[a fit to the RPA's screening (on r²SCAN's bands)] calcium gallium oxide (CaGa4O7) (C2/c): range-separation parameter μ = 1.36 Å⁻¹
[a fit to the RPA's screening (on r²SCAN's bands)] orthorhombic MgGeN2 (Pna21): range-separation parameter μ = 1.36 Å⁻¹
[a fit to the RPA's screening (on r²SCAN's bands)] copper mercury aluminum sulfide (CuHg2AlS4) (I-4): range-separation parameter μ = 1.24 Å⁻¹
[a fit to the RPA's screening (on r²SCAN's bands)] cubic antiperovskite Li3OCl: range-separation parameter μ = 1.31 Å⁻¹